Ag2AlSnS4 (I-4) by r2SCAN => V_zz(S) 5.73 ×10²¹ V/m², (V_xx − V_yy)/V_zz at the S site 0.86, absolute value of the nuclear quadrupole coupling constant of sulfur 9.62 MHz, maximum sulfur nuclear quadrupole resonance (NQR) frequency 5.37 MHz
NaGdCl4 (P-1) by r²SCAN+rVV10 => V_zz(Na) -0.23 ×10²¹ V/m², (V_xx − V_yy)/V_zz at the Na site 0.75, absolute value of the nuclear quadrupole coupling constant of sodium 0.581 MHz, maximum sodium nuclear quadrupole resonance (NQR) frequency 0.317 MHz, V_zz(Gd) -7.16 ×10²¹ V/m², (V_xx − V_yy)/V_zz at the Gd site 0.72
CaAg3Zn8 (P3m1) by r2SCAN => V_zz(Ca) -0.83 ×10²¹ V/m², (V_xx − V_yy)/V_zz at the Ca site 0.00, absolute value of the nuclear quadrupole coupling constant of calcium 0.816 MHz, maximum calcium nuclear quadrupole resonance (NQR) frequency 0.175 MHz
YScMn2Si2 (P4mm) by r2SCAN => V_zz(Mn) 0.58 ×10²¹ V/m², (V_xx − V_yy)/V_zz at the Mn site 0.80, absolute value of the nuclear quadrupole coupling constant of manganese 4.67 MHz, maximum manganese nuclear quadrupole resonance (NQR) frequency 1.28 MHz
C10H13ClO2 (P21) by r²SCAN+rVV10 => V_zz(Cl) 34.9 ×10²¹ V/m², (V_xx − V_yy)/V_zz at the Cl site 0.17, absolute value of the nuclear quadrupole coupling constant of chlorine 68.9 MHz, maximum chlorine nuclear quadrupole resonance (NQR) frequency 34.6 MHz
Sr2Te3O8 (C2/c) by r2SCAN => V_zz(Sr) 3.69 ×10²¹ V/m², (V_xx − V_yy)/V_zz at the Sr site 0.71, absolute value of the nuclear quadrupole coupling constant of strontium 27.2 MHz, maximum strontium nuclear quadrupole resonance (NQR) frequency 4.35 MHz
Rb2K3InI6 (C2/m) by r²SCAN+rVV10 => V_zz(Rb) -0.38 ×10²¹ V/m², (V_xx − V_yy)/V_zz at the Rb site 0.64, absolute value of the nuclear quadrupole coupling constant of rubidium 1.24 MHz, maximum rubidium nuclear quadrupole resonance (NQR) frequency 0.659 MHz, V_zz(In) -0.38 ×10²¹ V/m², (V_xx − V_yy)/V_zz at the In site 0.75
CeThN2Te (I4mm) by r2SCAN => V_zz(Ce) 17.3 ×10²¹ V/m², (V_xx − V_yy)/V_zz at the Ce site 0.00, V_zz(Th) 29.3 ×10²¹ V/m², (V_xx − V_yy)/V_zz at the Th site 0.00, absolute value of the nuclear quadrupole coupling constant of thorium 2207 MHz, maximum thorium nuclear quadrupole resonance (NQR) frequency 662 MHz
YZr2 (Cmcm) by r2SCAN => V_zz(Y) 6.18 ×10²¹ V/m², (V_xx − V_yy)/V_zz at the Y site 0.64
YFe3(BO3)4 (P3121) by r²SCAN+U => V_zz(Y) -3.83 ×10²¹ V/m², (V_xx − V_yy)/V_zz at the Y site 0.52
V2OF5 (C2) by r²SCAN+U => V_zz(O) -0.68 ×10²¹ V/m², (V_xx − V_yy)/V_zz at the O site 0.44, absolute value of the nuclear quadrupole coupling constant of oxygen 0.420 MHz, maximum oxygen nuclear quadrupole resonance (NQR) frequency 0.122 MHz
BaSi6 (Im-3m) by r2SCAN => V_zz(Ba) 0.00 ×10²¹ V/m², V_zz(Si) -0.94 ×10²¹ V/m², (V_xx − V_yy)/V_zz at the Si site 0.00
Y6NiAs2 (P-62m) by r2SCAN => V_zz(Ni) 6.60 ×10²¹ V/m², (V_xx − V_yy)/V_zz at the Ni site 0.00, absolute value of the nuclear quadrupole coupling constant of nickel 25.9 MHz, maximum nickel nuclear quadrupole resonance (NQR) frequency 12.9 MHz, V_zz(As) -2.23 ×10²¹ V/m², (V_xx − V_yy)/V_zz at the As site 0.00
Cs3Rb2NpS6 (C2/m) by r²SCAN+rVV10 => V_zz(Rb) 4.90 ×10²¹ V/m², (V_xx − V_yy)/V_zz at the Rb site 0.33, absolute value of the nuclear quadrupole coupling constant of rubidium 15.8 MHz, maximum rubidium nuclear quadrupole resonance (NQR) frequency 8.05 MHz
Ti5Zn4Ga (P4/mmm) by r2SCAN => V_zz(Ga) -8.67 ×10²¹ V/m², (V_xx − V_yy)/V_zz at the Ga site 0.00, absolute value of the nuclear quadrupole coupling constant of gallium 35.8 MHz, maximum gallium nuclear quadrupole resonance (NQR) frequency 17.9 MHz
LiTl3In2I6 (C2/m) by r²SCAN+rVV10 => V_zz(Li) 0.043 ×10²¹ V/m², (V_xx − V_yy)/V_zz at the Li site 0.06, absolute value of the nuclear quadrupole coupling constant of lithium 0.042 MHz, maximum lithium nuclear quadrupole resonance (NQR) frequency 0.021 MHz, V_zz(In) 0.96 ×10²¹ V/m², (V_xx − V_yy)/V_zz at the In site 0.72
La2MnIn8 (P4/mmm) by r2SCAN => V_zz(La) -0.95 ×10²¹ V/m², (V_xx − V_yy)/V_zz at the La site 0.00, absolute value of the nuclear quadrupole coupling constant of lanthanum 4.75 MHz, maximum lanthanum nuclear quadrupole resonance (NQR) frequency 1.02 MHz, V_zz(Mn) -1.00 ×10²¹ V/m², (V_xx − V_yy)/V_zz at the Mn site 0.00
ZrTa2N4 (Cmcm) by r2SCAN => V_zz(Zr) -15.8 ×10²¹ V/m², (V_xx − V_yy)/V_zz at the Zr site 0.94, absolute value of the nuclear quadrupole coupling constant of zirconium 67.4 MHz, maximum zirconium nuclear quadrupole resonance (NQR) frequency 18.0 MHz, V_zz(Ta) -1.91 ×10²¹ V/m², (V_xx − V_yy)/V_zz at the Ta site 0.22
BiZrNbO6 (P-31c) by r2SCAN => V_zz(Bi) -3.79 ×10²¹ V/m², (V_xx − V_yy)/V_zz at the Bi site 0.00, absolute value of the nuclear quadrupole coupling constant of bismuth 38.6 MHz, maximum bismuth nuclear quadrupole resonance (NQR) frequency 6.44 MHz, V_zz(Zr) 5.74 ×10²¹ V/m², (V_xx − V_yy)/V_zz at the Zr site 0.00
SrCaHfSnO6 (F-43m) by r2SCAN => V_zz(Sr) 0.00 ×10²¹ V/m², V_zz(Ca) 0.00 ×10²¹ V/m², V_zz(Hf) 0.00 ×10²¹ V/m², V_zz(Sn) 0.00 ×10²¹ V/m², V_zz(O) 3.18 ×10²¹ V/m², (V_xx − V_yy)/V_zz at the O site 0.40
Ni6RhCu (Fmmm) by r2SCAN => V_zz(Rh) 1.91 ×10²¹ V/m², (V_xx − V_yy)/V_zz at the Rh site 0.87, V_zz(Cu) 0.97 ×10²¹ V/m², (V_xx − V_yy)/V_zz at the Cu site 0.65, absolute value of the nuclear quadrupole coupling constant of copper 5.14 MHz, maximum copper nuclear quadrupole resonance (NQR) frequency 2.75 MHz
Tl2ZnSnTe4 (I-42m) by r²SCAN+rVV10 => V_zz(Tl) 2.76 ×10²¹ V/m², (V_xx − V_yy)/V_zz at the Tl site 0.21, V_zz(Zn) -0.053 ×10²¹ V/m², (V_xx − V_yy)/V_zz at the Zn site 0.00, absolute value of the nuclear quadrupole coupling constant of zinc 0.157 MHz, maximum zinc nuclear quadrupole resonance (NQR) frequency 0.047 MHz
Rb3InTh2Te6 (C2/m) by r²SCAN+rVV10 => V_zz(In) 4.57 ×10²¹ V/m², (V_xx − V_yy)/V_zz at the In site 0.15, absolute value of the nuclear quadrupole coupling constant of indium 85.3 MHz, maximum indium nuclear quadrupole resonance (NQR) frequency 14.2 MHz, V_zz(Th) -9.80 ×10²¹ V/m², (V_xx − V_yy)/V_zz at the Th site 0.90
Zr3Fe5Co3Al (R3m) by r2SCAN => V_zz(Co) -4.80 ×10²¹ V/m², (V_xx − V_yy)/V_zz at the Co site 1, absolute value of the nuclear quadrupole coupling constant of cobalt 48.8 MHz, maximum cobalt nuclear quadrupole resonance (NQR) frequency 9.33 MHz, V_zz(Al) -0.04 ×10²¹ V/m²
Cr2FeZnN (P4/mmm) by r2SCAN => V_zz(Cr) -6.11 ×10²¹ V/m², (V_xx − V_yy)/V_zz at the Cr site 0.69, absolute value of the nuclear quadrupole coupling constant of chromium 22.2 MHz, maximum chromium nuclear quadrupole resonance (NQR) frequency 11.9 MHz, V_zz(Fe) -3.76 ×10²¹ V/m², (V_xx − V_yy)/V_zz at the Fe site 0.00
CaLu2O4 (Cmcm) by r2SCAN => V_zz(Ca) 3.72 ×10²¹ V/m², (V_xx − V_yy)/V_zz at the Ca site 0.48, absolute value of the nuclear quadrupole coupling constant of calcium 3.67 MHz, maximum calcium nuclear quadrupole resonance (NQR) frequency 0.767 MHz, V_zz(Lu) -13.9 ×10²¹ V/m², (V_xx − V_yy)/V_zz at the Lu site 0.70
FeRuSi2 (P4/mmm) by r2SCAN => V_zz(Si) 0.13 ×10²¹ V/m², (V_xx − V_yy)/V_zz at the Si site 0.47
Fe2Sb (I4/mmm) by r2SCAN => V_zz(Sb) -9.75 ×10²¹ V/m², (V_xx − V_yy)/V_zz at the Sb site 0.00, absolute value of the nuclear quadrupole coupling constant of antimony 128 MHz, maximum antimony nuclear quadrupole resonance (NQR) frequency 38.4 MHz
rhombohedral LaGaO3 by r2SCAN => V_zz(La) 8.48 ×10²¹ V/m², (V_xx − V_yy)/V_zz at the La site 0.00, absolute value of the nuclear quadrupole coupling constant of lanthanum 42.3 MHz, maximum lanthanum nuclear quadrupole resonance (NQR) frequency 9.06 MHz, V_zz(Ga) 0.67 ×10²¹ V/m², (V_xx − V_yy)/V_zz at the Ga site 0.00
RaSrF4 (I41/amd) by r2SCAN => V_zz(Ra) 11.5 ×10²¹ V/m², (V_xx − V_yy)/V_zz at the Ra site 0.00, V_zz(Sr) -1.08 ×10²¹ V/m², (V_xx − V_yy)/V_zz at the Sr site 0.00, absolute value of the nuclear quadrupole coupling constant of strontium 7.93 MHz, maximum strontium nuclear quadrupole resonance (NQR) frequency 1.32 MHz
Ca3RhIn2 (C2/c) by r2SCAN => V_zz(Rh) 11.9 ×10²¹ V/m², (V_xx − V_yy)/V_zz at the Rh site 0.74, V_zz(In) 14.2 ×10²¹ V/m², (V_xx − V_yy)/V_zz at the In site 0.16, absolute value of the nuclear quadrupole coupling constant of indium 265 MHz, maximum indium nuclear quadrupole resonance (NQR) frequency 44.0 MHz
La2CoGeN (P21/m) by r2SCAN => V_zz(Co) -3.04 ×10²¹ V/m², (V_xx − V_yy)/V_zz at the Co site 0.46, absolute value of the nuclear quadrupole coupling constant of cobalt 30.9 MHz, maximum cobalt nuclear quadrupole resonance (NQR) frequency 6.47 MHz, V_zz(Ge) -1.03 ×10²¹ V/m², (V_xx − V_yy)/V_zz at the Ge site 0.57